First-principles data

We ran HSE06, as a correction to r2SCAN+U+rVV10 on a (0001)-oriented NiTcAsO7 surface (P-3) and found that its surface ionisation energy by HSE06 is 9.67 eV and its surface electron affinity by HSE06 at the most stable face is 5.45 eV.

When a (010)-oriented Ag2Nb3O7F3 surface (Cc) is calculated with HSE06, as a correction to r2SCAN+rVV10, the surface ionisation energy by HSE06 is 7.94 eV.

Measurements on BiOBr (P4/nmm) find a surface ionisation energy of 5.94 eV (as-prepared powder, UPS). When a (001)-oriented tetragonal bismuth(III) oxybromide surface is calculated with HSE06, as a correction to r2SCAN+rVV10, the surface ionisation energy by HSE06 is 7.58 eV and the surface electron affinity by HSE06 is 4.57 eV.

We ran HSE06, as a correction to r2SCAN+rVV10 on a (01-12)-oriented HgGeF6 surface (R-3) and found that its surface ionisation energy by HSE06 is 10.95 eV and its surface electron affinity by HSE06 is 6.04 eV.

When a (001)-oriented Mg9Zn2O10(OH)F surface (P2/m) is calculated with HSE06, as a correction to r2SCAN+rVV10, the surface ionisation energy by HSE06 is 6.13 eV and the surface electron affinity by HSE06 is 0.76 eV.